First-principles data

Sr<sub>2</sub>IrIn (#38)
functional: DFT (r2SCAN)
calculated energy gap including spin-orbit interaction: 0.00 eV

Mn<sub>3</sub>InSb<sub>5</sub> (#191)
functional: DFT (r2SCAN)
calculated energy gap including spin-orbit interaction: 0.00 eV

Sc0.5In1.5Ge2O7 (C2/m), random alloy
functional: hybrid DFT (HSE06)
calculated energy gap including spin-orbit interaction: 4.28 eV
calculated band gap bowing parameter: 1.14 eV

Ag<sub>12</sub>Ti<sub>5</sub>SnS<sub>18</sub> (#4)
functional: hybrid DFT (HSE06)
calculated energy gap including spin-orbit interaction: 1.24 eV

Ta<sub>4</sub>Mo (#139)
functional: DFT (r2SCAN)
calculated energy gap including spin-orbit interaction: 0.00 eV

Mg3Pt2Ga4 (C2/m)
functional: DFT (r2SCAN)
calculated energy gap including spin-orbit interaction: 0.00 eV

V<sub>12</sub>Au<sub>3</sub>Al (#47)
functional: DFT (r2SCAN)
calculated energy gap including spin-orbit interaction: 0.00 eV

LiCeHf<sub>2</sub>N<sub>4</sub> (#63)
functional: DFT (r2SCAN)
calculated energy gap including spin-orbit interaction: 0.00 eV

CrTh<sub>2</sub>N<sub>3</sub> (#71)
functional: DFT (r2SCAN)
calculated energy gap including spin-orbit interaction: 0.00 eV

Ta<sub>2</sub>NiTe<sub>6</sub> (#12)
functional: hybrid DFT (HSE06)
calculated energy gap including spin-orbit interaction: 0.00 eV

K<sub>24</sub>Bi<sub>7</sub>AuCl<sub>48</sub> (#2)
functional: HSEsol
calculated energy gap including spin-orbit interaction: 2.04 eV
crystallographic density D<sub>x</sub>: 2.88 g cm⁻³
energy above the convex hull of competing phases: 13 meV atom⁻¹

BaScSb (#129)
functional: r²SCAN+rVV10
calculated energy gap including spin-orbit interaction: 0.00 eV

HgCd15Be8O24 (P1)
functional: r²SCANh
calculated energy gap including spin-orbit interaction: 1.76 eV
crystallographic density D<sub>x</sub>: 6.75 g cm⁻³
energy above the convex hull of competing phases: 90 meV atom⁻¹

AgIn<sub>x</sub>Ga<sub>1−x</sub>Se<sub>2</sub> (x = 0.625) (#122), randomly substituted solid solution
functional: hybrid DFT (HSE06)
calculated energy gap including spin-orbit interaction: 1.05 eV
calculated band gap bowing parameter: 0.13 eV

MgCd<sub>16</sub>Be<sub>7</sub>O<sub>24</sub> (#6)
functional: r²SCANh
calculated energy gap including spin-orbit interaction: 1.96 eV
crystallographic density D<sub>x</sub>: 6.40 g cm⁻³
energy above the convex hull of competing phases: 93 meV atom⁻¹

Ba2Zn2Sn (Cmmm)
functional: DFT (r2SCAN)
calculated energy gap including spin-orbit interaction: 0.00 eV

BiPtS (P213)
functional: hybrid DFT (HSE06)
calculated energy gap including spin-orbit interaction: 0.00 eV

LiMg6InTe8 (Imm2)
functional: hybrid DFT (HSE06)
calculated energy gap including spin-orbit interaction: 1.46 eV

Cu<sub>5</sub>PuBr<sub>12</sub> (#12)
functional: r²SCAN+U+rVV10
calculated energy gap including spin-orbit interaction: 0.10 eV

Li<sub>4</sub>Au<sub>2</sub>ZnSn (#115)
functional: DFT (r2SCAN)
calculated energy gap including spin-orbit interaction: 0.00 eV

CdSe<sub>1−x</sub>Te<sub>x</sub> (x = 0.9) (#186), randomly substituted solid solution
functional: hybrid DFT (HSE06)
calculated energy gap including spin-orbit interaction: 1.30 eV
calculated band gap bowing parameter: 0.63 eV

K2NaZn4InF12 (Imm2)
functional: hybrid DFT (HSE06)
calculated energy gap including spin-orbit interaction: 4.83 eV

CuAuF4 (I4/mcm)
functional: DFT (r2SCAN)
calculated energy gap including spin-orbit interaction: 0.00 eV

Np<sub>2</sub>Sb (#194)
functional: DFT (r2SCAN)
calculated energy gap including spin-orbit interaction: 0.00 eV

La2LuYTi4O10S4 (Amm2)
functional: hybrid DFT (HSE06)
calculated energy gap including spin-orbit interaction: 1.81 eV

HoCuPb (#194)
functional: DFT (r2SCAN)
remark: 4f levels left out
calculated energy gap including spin-orbit interaction: 0.00 eV

Pd<sub>3</sub>Pt<sub>3</sub>Al<sub>2</sub> (#47)
functional: DFT (r2SCAN)
calculated energy gap including spin-orbit interaction: 0.00 eV

Yb<sub>3</sub>Ga<sub>4</sub>Ge<sub>6</sub> (#12)
functional: DFT (r2SCAN)
calculated energy gap including spin-orbit interaction: 0.00 eV

Ag<sub>3</sub>SnTe<sub>2</sub> (#12)
functional: r²SCAN+rVV10
calculated energy gap including spin-orbit interaction: 0.00 eV

Mg(Al<sub>x</sub>Rh<sub>1−x</sub>)<sub>2</sub>O<sub>4</sub> (x = 0.25) (#227), randomly substituted solid solution
functional: hybrid DFT (HSE06)
calculated energy gap including spin-orbit interaction: 3.39 eV

Sr<sub>2</sub>CaAg<sub>3</sub>Sn<sub>4</sub> (#115)
functional: DFT (r2SCAN)
calculated energy gap including spin-orbit interaction: 0.00 eV

Ba2PtBiN (P4/mmm)
functional: r²SCAN+rVV10
calculated energy gap including spin-orbit interaction: 0.00 eV